DFT results

formula; symmetry; case; functional; result
Fe3Ni20B6; Fm-3m, cubic; neutral v_Ni (3-fold site), 29 atoms/cell; DFT (r2SCAN); "mean radial displacement of the defect's first coordination shell (positive outward) 0.034 Å; maximum host-atom displacement 0.351 Å"
Sn3SiO5; Cc, monoclinic; -; DFT (r2SCAN); "hydrogenic acceptor ionization energy E_A 114.0 meV; hydrogenic acceptor radius 4.0 Å; hydrogenic donor binding energy 39.4 meV; a_B* of a hydrogen-like donor 11.6 Å; static permittivity ε_s in the screened Coulomb potential of a point charge 16.2"
LaCuMgSe3; P21/m, monoclinic; -; DFT (r2SCAN); "dominant Raman mode frequency 101 cm^-1; percentage contribution of the strongest mode to the total integrated Raman intensity 15; absolute Raman scattering efficiency of the strongest line 340 ×10⁻⁹ per cm per sr; spectrally integrated Raman efficiency (all bands) 2300 ×10⁻⁹ per cm per sr; directionally averaged high-frequency permittivity 7.51"
CuPdP2O7; C2/c, monoclinic; neutral v_Pd, in the palladium-rich limit; DFT (r2SCAN); formation energy without structural relaxation 4.01 eV